Computed values

* Hf2Si (#140), ε_biax = +2.4% in the (001) plane, all other strains zero: GGA-PBEsol density of states N(E) averaged over approximately EF ± 0.2 eV 0.385 states/eV per atom, energy difference ΔE with respect to the unstrained lattice 22.36 meV/atom, half-trace of the in-plane stress tensor (compression negative) 7.806 GPa
* La8O5N3 (#166): r²SCAN main component Vzz of the EFG tensor at N -0.20 ×10²¹ V/m², N quadrupolar asymmetry parameter ηQ 0.35, modulus of the nitrogen nuclear quadrupole coupling e²Qq/h 0.099 MHz, highest N NQR frequency 0.083 MHz